Calculated properties

crystal, space group, functional, result
Ni2LuSb, P63/mmc, GGA-PBEsol, cell volume V 130.9 Å³; number of atoms in the cell 8
Pt2HfS6, R-3, optB86b-vdW, unit cell volume (hexagonal axes) 546.3 Å³; number of formula units Z 3
Ni3TeO6, R3, r2SCAN+U, "volume of the unit cell (hexagonal axes, 30 atoms) 312.9 Å³"
In7As2Sb5, R3m, HSE, volume of the unit cell (hexagonal axes) 1393 Å³; number of formula units Z 3; volume per atom 33.18 Å³
TiBaN2, P4/nmm, r²SCAN, unit-cell volume 127.8 Å³; number of formula units Z 2
C8H9BrN2O3, P-1, HSE06+D3, volume of the unit cell (46 atoms) 492.7 Å³; volume per atom 10.71 Å³
PtRu, P4/mmm, HSE, unit cell volume (2 atoms) 28.25 Å³
SnNbPb2O6, P4/mmm, SevenNet-l3i5 (machine-learned potential), unit-cell volume (Z = 1) 140.3 Å³; volume per atom 14.03 Å³